Simulation summary

InPd6Hf (space group P4/mmm)
functional: DFT (LDA)
unit-cell volume (Z = 1): 121.1 Å³
volume per atom: 15.13 Å³

Na2MgMn3O8 (space group R-3m)
functional: DFT-PBE
conventional cell volume (hexagonal axes, 42 atoms): 470.9 Å³
volume per atom: 11.21 Å³

Na3YHg4 (space group Im-3m)
functional: DFT (r2SCAN)
cell volume (Z = 2): 396.0 Å³
volume per atom: 24.75 Å³

TiZrN2 (space group C2/m)
functional: SevenNet-0 (machine-learned potential)
volume of the unit cell: 88.80 Å³
number of formula units Z: 2